DFT results

- Ca2MgBi2 (Ibam): r2SCAN+rVV10 shifted to the HSE06 gap refractive index extrapolated to infinite wavelength 3.24, electronic part of the relative permittivity (εel) 10.5, index of refraction at 589 nm 4.31, birefringence in the long-wavelength limit 0.071, birefringence at 589 nm 0.157, E_onset (direct absorption, α = 1/μm) 1.59 eV
- C2H12BI3N2 (P2_1/m): r2SCAN+rVV10 shifted to the HSE06 gap refractive index extrapolated to infinite wavelength 2.46, electronic part of the relative permittivity (εel) 6.06, index of refraction at 589 nm 2.02, birefringence in the long-wavelength limit 1.809, birefringence at 589 nm 1.493, E_onset (direct absorption, α = 1/μm) 1.82 eV